Calculated properties

Calculations on CrGeF6 (R-3) with PBEsol+SOC (remark: another spin order may be lower) yield a total spin moment per formula unit of 4.00 μB.
With HSE06, we obtain for F₆RhSr (No. 166) a magnetic moment of 1.00 μB per formula unit.
Calculations on LiMg₃Pd₄Sb₄ (No. 215) with r2SCAN yield a net moment of 0.00 μB per formula unit.
With r2SCAN+rVV10, we obtain for CrGeTe₃ (No. 148) a magnetic moment of 3.0 μB/formula unit.
With r2SCAN, we obtain for AsGe₈Sb₃Te₄Zr₈ (No. 6) a total magnetic moment per formula unit of 0.00 μB.
Calculations on Ca5Pt9B2 (R-3m) with PBE yield a net moment per formula unit of 0.00 μB.
Calculations on CsMn2PO (Cmcm) with r2SCAN+rVV10 yield a total magnetic moment of 0.00 μB per formula unit.
Calculations on AsNiRb (No. 129) with r2SCAN yield a magnetic moment of 0.00 μB/formula unit.
With r2SCAN+U, we obtain for MoO₄Sr₂ (No. 14) a total spin moment of 2.00 μB per formula unit.
With r2SCAN+U, we obtain for hexagonal NiO₃Sr (No. 194) a net magnetic moment per formula unit of 0.00 μB.
With r2SCAN, we obtain for FePdPt₄ (No. 123) a magnetic moment of 4.40 μB/formula unit.
With HSEsol, we obtain for GdHO₂ (No. 11) (remark: other calculations of this phase find no net moment) a total magnetic moment per formula unit of 7.0 μB.
Calculations on Ba₃Fe₂MoO₉ (No. 194) with r2SCAN yield a net magnetic moment per formula unit of 0.00 μB.
Calculations on Ag₆La₄O₄Se₅ (No. 139) with r2SCAN yield a total magnetic moment of 0.00 μB per formula unit.
With PBEsol, we obtain for D019 Co₃W (remark: other calculations of this phase find no net moment) a net moment per formula unit of 0.75 μB.
With r2SCAN, we obtain for SrNi2Ge2 (I4/mmm) a total magnetic moment per formula unit of 0.00 μB.